First-principles data

[vdW-DF3-opt1] Ni3Li3Ga2 [Pmmm]: cell volume V = 93.78 Å³, number of atoms in the cell = 8
[BLYP] VTiSi2C4 [P3m1]: cell volume V = 94.33 Å³, number of formula units Z = 1
[r²SCAN+D3(BJ)] Sc2LuAlO6 [R-3]: cell volume V (hexagonal axes) = 341.0 Å³, number of atoms in the cell = 30
[SevenNet-l3i5 (machine-learned potential)] NbCu [R-3m]: cell volume V (hexagonal axes) = 95.10 Å³, number of formula units Z = 3, volume per atom = 15.85 Å³
[r²SCAN] MnFeBO4 [Pnma]: cell volume V = 268.8 Å³, number of atoms in the cell = 28
[r²SCAN] ScHfNb2N4 [P-3m1]: cell volume V (8 atoms) = 87.76 Å³
[BEEF-vdW] Pd5Ag2Cu [I4/mmm]: cell volume V (16 atoms) = 256.2 Å³
[PBE] HfRu3 [Pm-3m]: cell volume V (Z = 1) = 61.54 Å³
[r²SCANh] rocksalt CoO: cell volume V = 75.92 Å³, number of atoms in the cell = 8
[r²SCAN] Y2Ni3RhAs4 [P-4m2]: cell volume V = 163.3 Å³, number of atoms in the cell = 10
[MACE-MPA-0 (machine-learned potential)] CoPd [P-6m2]: cell volume V (2 atoms) = 26.89 Å³
[r²SCAN] BeCo2S4 [Fd-3m]: cell volume V = 808.6 Å³, number of atoms in the cell = 56
[MACE-MPA-0 (machine-learned potential)] Ta2MoSi6 [C222]: cell volume V (18 atoms) = 254.5 Å³
[PET-OMat-S (machine-learned potential)] InBNAs [R3m]: cell volume V (hexagonal axes) = 182.9 Å³, number of atoms in the cell = 12
[rigid-ion Morse (force field)] kyanite (Al2SiO5): cell volume V = 290.8 Å³, number of formula units Z = 4
[r²SCAN+rVV10] AgCuGa2O4 [P-6m2]: cell volume V (Z = 1) = 90.48 Å³